Calculated properties

OsCu₂TlCl₈ (space group P1̄, no. 2), 189Os Mössbauer effect
functional: r²SCAN+rVV10
isomer shift δ at the Os site referred to the iridium-189 source: 0.91 mm/s

ZrOsP (space group P-62m), 189Os Mössbauer spectrum
functional: DFT (r2SCAN)
isomer shift δ at the Os site referred to the iridium-189 source: 0.50 mm/s

SrOsO4 (space group Pbcm), 189Os Mössbauer spectrum
functional: DFT (r2SCAN)
isomer shift δ at the Os site referred to the iridium-189 source: -0.64 mm/s

KOsF6 (space group R-3), 189Os Mössbauer spectrum
functional: DFT (r2SCAN)
isomer shift δ at the Os site referred to the iridium-189 source: 0.19 mm/s

AlOsCoTi (space group F4̄3m, no. 216), 189Os Mössbauer effect
functional: DFT (r2SCAN)
isomer shift δ at the Os site referred to the iridium-189 source: -0.58 mm/s
Os quadrupole coupling constant: 0.00 mm/s

OsC₄O₄Cl₂ (space group C2/c, no. 15), 189Os Mössbauer effect
functional: r²SCAN+rVV10
isomer shift δ at the Os site referred to the iridium-189 source: -0.03 mm/s

Os₂NbLu (space group P4/mmm, no. 123), 189Os Mössbauer effect
functional: DFT (r2SCAN)
isomer shift δ at the Os site referred to the iridium-189 source: -0.88 mm/s

OsRbO₃ (space group P6₃/mmc, no. 194), 189Os Mössbauer effect
functional: DFT (r2SCAN)
isomer shift δ at the Os site referred to the iridium-189 source: -0.33 mm/s

OsLi₃O₄ (space group P2/c, no. 13), 189Os Mössbauer effect
functional: DFT (r2SCAN)
isomer shift δ at the Os site referred to the iridium-189 source: -0.13 mm/s